Computed values

r2SCAN run on Gd3O4Br (Cmcm, No. 63), 155Gd Mössbauer spectrum finished: mean isomer shift δ with respect to a source in SmPd3 = 0.51 mm/s